Computed values

| formula | space group | system | theory | barrier height for migration [eV] |
|---|---|---|---|---|
| Y3PO3 | C2/m | Y migration by the interstitial mechanism, charge: 3, path: the easiest | HSE06 on a learned potential's paths | 0.87 |